Calculated properties

1. Br6 Mn1 Tl1 V1 (C2): r²SCAN+U+rVV10 energy above the ground-state hull 43 meV atom⁻¹, mass density 4.67 g/cc, SOC-corrected formation energy -1.045 eV atom⁻¹